Formula, Symmetry, Method, Result
Y2Sc3Si4, Pnma, r2SCAN meta-GGA, Y 4d projected DOS at the Fermi level (states/eV per Y atom) 0.97; Sc 3d projected DOS at the Fermi level (states/eV per Sc atom) 1.23; Si 3p projected DOS at the Fermi level (states/eV per Si atom) 0.22
Ca3Ni8Pd, R-3m, r2SCAN meta-GGA, Ca 3d projected DOS at the Fermi level (states/eV per Ca atom) 0.16; Ni 3d projected DOS at the Fermi level (states/eV per Ni atom) 0.68; Pd 4d projected DOS at the Fermi level (states/eV per Pd atom) 0.18